Simulation summary

rhombohedral PtK4H2 (space group No. 166) by HSE06 -> theoretical minimum vertical gap between the valence and conduction bands 2.70 eV, volumetric mass density 2.51 g/cc
orthorhombic CsSbF4 (cesium tetrafluoroantimonate(III)) (space group No. 59) by the Bethe-Salpeter equation (on r2SCAN's bands) -> BSE-calculated electron–hole binding energy of the lowest-lying spin-singlet exciton 2.518 eV, energy of the first bright exciton relative to the lowest singlet exciton 0.000 meV, splitting between the lowest singlet and the first non-dark singlet 0.000 meV, total oscillator strength f_tot of the first bright exciton 1.24 per nm³, oscillator strength of the first bright exciton along its strongest polarization direction 3.7 per nm³, ΔEST 1701.4 meV
MgGe2SnTe5 (space group P3m1) by WC -> theoretical energy band gap 0.00 eV
cubic Sn4Ir4Eu3 (space group No. 217) by PBE+U -> largest on-site spin moment 6.740 μ_B
monoclinic Li2SiO3 (lithium metasilicate) (space group No. 9) by r2SCAN0 -> net magnetization 0.00 μB per atom
monoclinic ZnBaRb2F6 (space group No. 4) by r²SCAN -> net magnetization 0.00 μB per atom
Mg3Sb2 (space group P-3m1) by GW (G0W0@LDA) -> theoretical energy band gap 0.53 eV [experimental value: band gap 0.82 eV (α, 298 K)]
tetragonal PdLi2H2 (space group No. 139) by PET-MAD-S 1.6 (machine-learned potential) -> E_form -0.45 eV atom⁻¹